With OFR2, we obtain for Ti$_{6}$Al$_{2}$C (Fm$\bar{3}$m, no. 225) a D$_{calc}$ of 4.17 g/cm³ and a N(E$_{F}$) of 1.25 per eV per atom.
Calculations on Ta$_{3}$O$_{6}$N (Cm, no. 8) with r2SCAN+rVV10 yield a D$_{calc}$ of 7.93 g/cm³, an E$_{compound}$ − E$_{competing}$ phases of 34 meV/atom and a cohesion energy of 7.52 eV/atom.
With DFT (r2SCAN), we obtain for Zr$_{3}$Pd$_{4}$Zn$_{2}$ (C2/m, no. 12) (remark: elastically unstable) a D$_{calc}$ of 8.82 g/cm³.
With DFT (r2SCAN), we obtain for BaY$_{2}$SnSe$_{6}$ (P$\bar{6}$2m, no. 189) a D$_{calc}$ of 4.51 g/cm³, an E$_{compound}$ − E$_{competing}$ phases of 233 meV/atom and a cohesion energy of 4.39 eV/atom.
Calculations on LaMn$_{2}$SnBi$_{5}$ (P2$_{1}$/m, no. 11) with r2SCAN+rVV10 yield a D$_{calc}$ of 9.01 g/cm³, an E$_{compound}$ − E$_{competing}$ phases of 35 meV/atom, a cohesion energy of 3.33 eV/atom and a N(E$_{F}$) of 0.34 per eV per atom.
Calculations on Nb2MoTe4 (P-3) with r2SCAN+rVV10 yield a D$_{calc}$ of 7.39 g/cm³, an E$_{compound}$ − E$_{competing}$ phases of 46 meV/atom, a cohesion energy of 4.65 eV/atom and a N(E$_{F}$) of 0.10 per eV per atom.
With r2SCAN+rVV10, we obtain for (La$_{2}$O$_{3}$)$_{0.399}$(ZrO$_{2}$)$_{0.601}$ glass (remark: a learned potential made the glass) a material density of 5.86 g/cm³.
Calculations on ZrNbS$_{3}$ (Cm, no. 8) with r2SCAN+rVV10 yield a D$_{calc}$ of 4.92 g/cm³, a cohesion energy of 6.05 eV/atom and a N(E$_{F}$) of 0.012 per eV per atom.
Calculations on LaTi$_{3}$O$_{6}$ (P2$_{1}$/c, no. 14) with r2SCAN+U yield a D$_{calc}$ of 5.20 g/cm³ and an E$_{compound}$ − E$_{competing}$ phases of 20 meV/atom.
With DFT (r2SCAN), we obtain for Ni$_{70}$Pd$_{30}$ glass (remark: a learned potential made the glass; some cells are partly ordered) a material density of 10.1 g/cm³.
With DFT (r2SCAN), we obtain for Na3Os5Pb2 (P-3m1) a D$_{calc}$ of 11.13 g/cm³, an E$_{compound}$ − E$_{competing}$ phases of 92 meV/atom, a cohesion energy of 4.98 eV/atom and a N(E$_{F}$) of 0.53 per eV per atom.
Calculations on AcTe$_{2}$ (P4/nmm, no. 129) with r2SCAN+rVV10 yield a D$_{calc}$ of 7.74 g/cm³, a cohesion energy of 4.60 eV/atom and a N(E$_{F}$) of 0.159 per eV per atom.
Calculations on NiCu$_{4}$ (I4/m, no. 87) with DFT (r2SCAN) yield a D$_{calc}$ of 9.290 g/cm³, an average distance from each atom to its closest neighbor of 2.499 Å, a lattice parameter a of 5.603 Å, a c-axis length of 3.563 Å and an average of the 12 shortest interatomic distances from the Ni site of 2.508 Å.
With DFT (r2SCAN), we obtain for Ca8Mg2Al (Imm2) a D$_{calc}$ of 1.68 g/cm³.
Calculations on a-Si0.51Ca0.49OxNy (N/(N+O) = 0.39) with r2SCAN+rVV10 (remark: a learned potential made the glass) yield a material density of 2.954 g/cm³, a modulus of elasticity of 108.270 GPa, a mean coordination of the cations of 5.019, a mean bond length ⟨d⟩ of 2.125 Å and an energy of formation ΔE$_{f}$ of -2.458 eV/atom.
Calculations on W$_{51}$Y$_{20}$Al$_{12}$P$_{17}$ glass (at.%) with DFT (r2SCAN) (remark: a learned potential made the glass; the alloy has partly unmixed) yield a material density of 10.7 g/cm³.
With r2SCAN+U, we obtain for WSi$_{2}$O$_{6}$ (C2/c, no. 15) a D$_{calc}$ of 5.02 g/cm³.
Calculations on CdNpO$_{4}$ (Cmmm, no. 65) with r2SCAN+U yield a D$_{calc}$ of 8.15 g/cm³ and an E$_{compound}$ − E$_{competing}$ phases of -50 meV/atom.
With r2SCAN+rVV10, we obtain for PbSb2Te4 (R-3m) a D$_{calc}$ of 6.87 g/cm³, an E$_{compound}$ − E$_{competing}$ phases of 7 meV/atom and a cohesion energy of 2.90 eV/atom.
Calculations on beta-gallium nitride (uniaxial strain ε = -0.8% along [110]) with DFT (PBEsol) yield a D$_{calc}$ of 6.134 g/cm³, an average distance from each atom to its closest neighbor of 1.944 Å, a distance from nitrogen to the closest atom in its first coordination shell of 1.944 Å, a longest N–neighbour distance in the first coordination sphere of 1.947 Å and an average transverse strain of 0.206 %. When unstrained GaN (zincblende, F-43m) is measured, the density is 6.095 g/cm³.
Calculations on BAl$_{4}$AsSb$_{4}$ (R3m, no. 160) with DFT (r2SCAN) yield a D$_{calc}$ of 4.272 g/cm³, an average distance from each atom to its closest neighbor of 2.518 Å, a lattice parameter a of 4.212 Å, a c-axis length of 51.65 Å and an average of the 4 shortest interatomic distances from the B site of 2.448 Å.
With DFT (PBEsol), we obtain for Rh$_{2}$TiGa (C2/m, no. 12) a D$_{calc}$ of 9.67 g/cm³ and a N(E$_{F}$) of 0.30 per eV per atom.
With DFT (r2SCAN), we obtain for BaTeF (Cmce, no. 64) a D$_{calc}$ of 5.42 g/cm³ and a cohesion energy of 4.48 eV/atom.
With vdW-DF-cx, we obtain for TaSeBr (C2/m, no. 12) (ISPIN = 1) a D$_{calc}$ of 8.18 g/cm³ and a N(E$_{F}$) of 0.292 per eV per atom.